Compound & Space group & experiment & Theory & Result \\
\hline
orthorhombic sodium calcium aluminum silicide NaCa2AlSi2 & Ibam & - & r2SCAN+rVV10 & D_calc 2.24 g/cm3; energy above the lowest-energy combination of other phases 81 meV atom⁻¹; cohesive energy of the solid 3.51 eV per atom; DOS at the Fermi level 0.04 per eV per atom \\
tetragonal cesium cobalt tantalum telluride CsCoTaTe4 & I-4 & - & DFT-r2SCAN & D_calc 5.47 g/cm3; energy above the lowest-energy combination of other phases 46 meV atom⁻¹; cohesive energy of the solid 3.75 eV per atom \\
tetragonal barium copper oxide BaCu2O2 & I4_1/amd & - & DFT-r2SCAN & D_calc 5.98 g/cm3; cohesive energy of the solid 4.60 eV per atom \\
KZr4Se5 & P63/mmc & - & DFT-r2SCAN & D_calc 6.06 g/cm3; energy above the lowest-energy combination of other phases 35 meV atom⁻¹; cohesive energy of the solid 5.15 eV per atom; DOS at the Fermi level 0.41 per eV per atom \\
monoclinic cobalt fluoride CoF4 & P2_1/c & - & r2SCAN+U & D_calc 3.65 g/cm3; energy above the lowest-energy combination of other phases 15 meV atom⁻¹ \\
rhombohedral platinum tin bromide PtSnBr6 & R3 & - & r2SCAN+rVV10 & D_calc 5.39 g/cm3; energy above the lowest-energy combination of other phases 53 meV atom⁻¹; cohesive energy of the solid 2.83 eV per atom \\
tetragonal Y-Pd-In compound Y2Pd2In & P4/mbm & - & DFT-r2SCAN & D_calc 7.63 g/cm3; energy above the lowest-energy combination of other phases -12 meV atom⁻¹; cohesive energy of the solid 4.69 eV per atom; DOS at the Fermi level 0.51 per eV per atom \\
trigonal Cs3PoBr & P3m1 & - & r2SCAN+rVV10 & D_calc 4.27 g/cm3; energy above the lowest-energy combination of other phases 68 meV atom⁻¹; cohesive energy of the solid 2.69 eV per atom \\
tetragonal Ba-Pd-Pb compound Ba5Pd2Pb & I4/mcm & - & DFT-r2SCAN & D_calc 5.98 g/cm3; cohesive energy of the solid 3.22 eV per atom; DOS at the Fermi level 0.76 per eV per atom \\
cubic Dy-Mg-Cu compound DyMgCu4 & F-43m & - & DFT-r2SCAN & D_calc 8.01 g/cm3; energy above the lowest-energy combination of other phases -36 meV atom⁻¹; DOS at the Fermi level 0.40 per eV per atom \\
cubic magnesium gold antimonide MgAuSb & F-43m & - & DFT-r2SCAN & D_calc 8.38 g/cm3; energy above the lowest-energy combination of other phases -75 meV atom⁻¹; cohesive energy of the solid 3.04 eV per atom; DOS at the Fermi level 0.13 per eV per atom \\
orthorhombic rubidium lithium cobalt hydride RbLiCoH5 & Pmmm & - & DFT-r2SCAN & D_calc 2.85 g/cm3; energy above the lowest-energy combination of other phases 103 meV atom⁻¹; cohesive energy of the solid 2.55 eV per atom \\
CuVF6 & P4/mmm & - & r2SCAN+U & D_calc 3.12 g/cm3; energy above the lowest-energy combination of other phases 95 meV atom⁻¹; DOS at the Fermi level 0.51 per eV per atom \\
hexagonal actinium platinum phosphide AcPtP & P6_3/mmc & - & DFT-r2SCAN & D_calc 11.00 g/cm3; energy above the lowest-energy combination of other phases -81 meV atom⁻¹; cohesive energy of the solid 5.68 eV per atom; DOS at the Fermi level 0.21 per eV per atom \\
rhombohedral potassium lead oxide K2Pb2O3 & R32 & K2Pb2O3 (cubic, I213): density 5.98 g/cm³ & DFT-r2SCAN & D_calc 5.69 g/cm3; energy above the lowest-energy combination of other phases 37 meV atom⁻¹; cohesive energy of the solid 3.65 eV per atom \\
tetragonal thorium tungsten oxide ThW2O8 & I4/m & - & rev-vdW-DF2 & D_calc 5.68 g/cm3; energy above the lowest-energy combination of other phases 44 meV atom⁻¹ \\